Q: What does DFT (PBEsol) give for Ga3NPAs [No. 156] (P = 15 GPa) (remark: doubtful)?
A: The unscreened plasma frequency along c is 1.365 eV and the ρ0λ along c is 127.7 10⁻¹⁶ Ω m².

Q: What does DFT (PBEsol) give for BaMgAu2Zn2 [No. 164] (remark: doubtful)?
A: The unscreened plasma frequency along c is 2.723 eV and the ρ0λ along c is 34.66 10⁻¹⁶ Ω m².